At the PBEsol level, HfRuP (P-62m) shows a unit cell volume (9 atoms) of 132.2 Å³.
According to HISS, Mo$_5$Ti$_3$ (No. 44) has a cell volume of 249.4 Å³ and a number of atoms in the cell of 16.